Crystal, Symmetry, Case, Functional, Remark, Result
BaZn2Sn2O7, I4/mmm, -, r2SCAN, -, mean vibrational wavenumber of the Ba sublattice 103 cm-1; mean vibrational wavenumber of the Zn sublattice 172 cm-1; mean vibrational wavenumber of the Sn sublattice 216 cm-1; mean vibrational wavenumber of the O sublattice 394 cm-1
KAuF4, I4/mcm, holes, HSE06 with spin–orbit coupling, "The holes are so heavy that they may hop rather than move in bands, which the calculation assumes", thermoelectric power (TEP) at 300 K with doping of 1e+18 per cubic centimetre 816 uV/K; thermoelectric power (TEP) at 300 K with doping of 1e+19 per cubic centimetre 617 uV/K; thermoelectric power (TEP) at 300 K with doping of 1e+20 per cubic centimetre 419 uV/K; thermoelectric power (TEP) at 300 K with doping of 1e+21 per cubic centimetre 224 uV/K
orthorhombic tridymite (silica), C2221, under uniaxial strain of -2% in the [001] direction, r2SCAN, -, lowest ω_opt(Γ) (< 0 if imaginary) 52.53 cm-1
HgTi2O5, P-1, "gap: HSE06, wavelength: 589, thickness: 500", "an independent-particle absorption spectrum (r2SCAN, shifted to HSE06's gap)", -, theoretical absorption onset relative to the band gap 0.29 eV; refractive index n (λ = 589 nm) 2.29; refractive-index anisotropy at 589 nm 0.277